Ca2LaInSe2S2 (P2/m) by r2SCAN0 -> unit cell volume (Z = 1) 216.5 Å³
Zr4C3N (Pm-3m) by r²SCAN -> unit cell volume (Z = 1) 102.5 Å³
Ca(ClO4)2·4H2O (P-1) by r2SCAN+D3 -> unit cell volume 472.9 Å³, number of formula units Z 2
AgHgTeI (Pmma) by PBEsol -> unit cell volume (16 atoms) 542.5 Å³